- CsPaOBr4 in C2/m, #12: r2SCAN+rVV10 average Bader charge of Cs 0.84 e, average Bader charge of Pa 2.70 e, average Bader charge of O -1.14 e, average Bader charge of Br -0.60 e
- La2Zn3Al6 in P-62m: DFT-r2SCAN average Bader charge of La 1.38 e, average Bader charge of Zn -1.74 e
- Ti6MnP2 in P-62m, #189: DFT-r2SCAN average Bader charge of Ti 1.05 e, average Bader charge of Mn -2.22 e, average Bader charge of P -2.03 e
- ScInO2Cl2 in Pmm2, #25: r2SCAN+rVV10 average Bader charge of Sc 2.09 e, average Bader charge of In 1.90 e, average Bader charge of O -1.35 e, average Bader charge of Cl -0.65 e
- Na2AlSi3O8(OH) in P-1, #2: DFT-r2SCAN average Bader charge of Na 0.90 e, average Bader charge of Al 2.59 e, average Bader charge of H 0.66 e, average Bader charge of Si 3.34 e, average Bader charge of O -1.67 e
- Zr2PdAs2 in P63/mmc, #194: DFT-r2SCAN average Bader charge of Zr 1.64 e, average Bader charge of Pd -0.79 e, average Bader charge of As -1.25 e
- La4Ni3FeO12 in P-1: r2SCAN+U average Bader charge of La 2.16 e, average Bader charge of Ni 1.42 e, average Bader charge of Fe 1.94 e, average Bader charge of O -1.24 e
- ScAl7N8 in Cm: DFT-r2SCAN average Bader charge of Sc 1.87 e, average Bader charge of Al 2.48 e, average Bader charge of N -2.41 e
- LuBiO4 in P2/c, #13: DFT-r2SCAN average Bader charge of Lu 2.27 e, average Bader charge of Bi 2.55 e, average Bader charge of O -1.21 e
- Ti2PtCu2AuZn2 in P-4m2: DFT-r2SCAN average Bader charge of Ti 1.50 e, average Bader charge of Pt -1.57 e, average Bader charge of Cu -0.30 e, average Bader charge of Au -1.35 e, average Bader charge of Zn 0.26 e
- C4H4N2OS in P21/c, #14: r2SCAN+rVV10 average Bader charge of C 0.67 e, average Bader charge of H 0.33 e, average Bader charge of O -1.25 e, average Bader charge of N -1.34 e, average Bader charge of S -0.04 e
- CrNbSe4 in P-6m2: r2SCAN+rVV10 average Bader charge of Cr 1.17 e, average Bader charge of Nb 1.51 e, average Bader charge of Se -0.67 e
- Fe4Pd15Sb in P4/mmm, #123: DFT-r2SCAN average Bader charge of Fe 0.85 e, average Bader charge of Pd -0.27 e, average Bader charge of Sb 0.65 e
- Ni7InP2 in I4/mmm, #139: DFT-r2SCAN average Bader charge of Ni 0.03 e, average Bader charge of In 0.52 e, average Bader charge of P -0.37 e
- CaScRuO6 in P-31c, #163: DFT-r2SCAN average Bader charge of Ca 1.66 e, average Bader charge of Sc 2.09 e, average Bader charge of Ru 2.39 e, average Bader charge of O -1.02 e
- Cu2AuIn in Pmmn: DFT-r2SCAN average Bader charge of Cu 0.08 e, average Bader charge of Au -0.76 e, average Bader charge of In 0.59 e